compound & symmetry & case & method & result \\
\hline
B2C2Mg & Pnnm & electron transport & r2SCAN + spin-orbit coupling & maximum power factor per unit relaxation time (PF/τ) for Seebeck magnitudes ≥ 100 μV/K at room temperature 17 ×10¹⁰ W/(m K² s) \\
CdF6Zr & Fm-3m & electron transport & r2SCAN + spin-orbit coupling & maximum power factor per unit relaxation time (PF/τ) at room temperature 3.4 ×10¹⁰ W/(m K² s); maximum power factor per unit relaxation time (PF/τ) at 600 K 9.3 ×10¹⁰ W/(m K² s); maximum power factor per unit relaxation time (PF/τ) at 900 K 16 ×10¹⁰ W/(m K² s) \\
F6PbPt & R-3m & electron transport & HSE06 + spin-orbit coupling & maximum power factor per unit relaxation time (PF/τ) at room temperature 3.6 ×10¹⁰ W/(m K² s); maximum power factor per unit relaxation time (PF/τ) at 600 K 14 ×10¹⁰ W/(m K² s); maximum power factor per unit relaxation time (PF/τ) at 900 K 30 ×10¹⁰ W/(m K² s) \\
Ga2S2Se2Sr & Cccm & electron transport & HSE06 + spin-orbit coupling & maximum power factor per unit relaxation time (PF/τ) for Seebeck magnitudes ≥ 100 μV/K at room temperature 3.2 ×10¹⁰ W/(m K² s) \\